{"compound": "iron platinum", "space_group": "P-6m2", "method": "PBE", "remark": "another spin order may be lower", "total magnetic moment per formula unit [μB]": 3.14}
{"compound": "MnPS3", "space_group": "C2/m", "method": "AM05", "total spin moment [μB per formula unit]": 0.00}
{"compound": "Cs2I6Ta", "space_group": "Fm-3m", "method": "r2SCAN+rVV10", "total magnetic moment [μB per formula unit]": 1.00}
{"compound": "BaCaSn", "space_group": "Pnma", "method": "r2SCAN+rVV10", "net magnetisation per formula unit [μB]": 0.00}
{"compound": "Pd3Tl", "space_group": "R-3m", "method": "r2SCAN", "net moment [μB/formula unit]": 0.00}
{"compound": "Co5FeZn2", "space_group": "I4/mmm", "method": "PBEsol", "remark": "another spin order may be lower", "net moment [μB/formula unit]": 9.26}
{"compound": "molybdenum pentoxide", "space_group": "P4/n", "method": "r2SCAN+U", "total spin moment per formula unit [μB]": 0.00}
{"compound": "MoCo5", "space_group": "P-62m", "method": "HSE06", "total spin moment [μB per formula unit]": 8.93}
{"compound": "AsLaRh", "space_group": "P4/nmm", "method": "r2SCAN+rVV10", "total spin moment per formula unit [μB]": 0.92}
{"compound": "iron(II) fluoride", "space_group": "Pbcn", "method": "BEEF-vdW", "remark": "not the ground state", "net magnetic moment [μB per formula unit]": 4.00}
{"compound": "K2SbTe3", "space_group": "P4/nmm", "method": "r2SCAN+rVV10", "magnetic moment [μB per formula unit]": 0.00}
{"compound": "AgCo2Y", "space_group": "P4/mmm", "method": "PBEsol", "remark": "another spin order may be lower", "net magnetic moment [μB/formula unit]": 1.64}
{"compound": "Al4Co2Fe", "space_group": "I4/mmm", "method": "vdW-DF", "net magnetic moment [μB per formula unit]": 0.18}
{"compound": "B2LaOs2", "space_group": "Fddd", "method": "PBE", "total spin moment [μB per formula unit]": 0.00}
{"compound": "Ba6RhPt", "space_group": "Amm2", "method": "r2SCAN+rVV10", "magnetic moment per formula unit [μB]": 0.34}
{"compound": "LiMnO4Ti", "space_group": "Imma", "method": "r2SCAN+U", "net magnetic moment [μB per formula unit]": 0.00}
{"compound": "LaN3O3SrTa2", "space_group": "Pmc2_1", "method": "HSE06", "net moment per formula unit [μB]": 0.00}
{"compound": "CrAl3", "space_group": "I4/mmm", "method": "PBEsol", "remark": "not the ground state", "total spin moment [μB per formula unit]": 2.06}
{"compound": "SrNiAs", "space_group": "P-6m2", "method": "r2SCAN", "total spin moment [μB/formula unit]": 0.00}
{"compound": "CuLu2PS2", "space_group": "R3m", "method": "r2SCAN", "net moment [μB/formula unit]": 0.00}
{"compound": "BCuS2", "space_group": "R-3m", "method": "r2SCANh", "net magnetic moment [μB per formula unit]": 0.00}
{"compound": "MnO4Te", "space_group": "P2_1/c", "method": "PBE+U", "net magnetic moment [μB/formula unit]": 0.00}
{"compound": "Al3BO6", "space_group": "Pnma", "method": "HSE06", "net magnetic moment [μB per formula unit]": 0.00}
{"compound": "La2PdRh", "space_group": "Amm2", "method": "r2SCAN", "magnetic moment [μB per formula unit]": 0.00}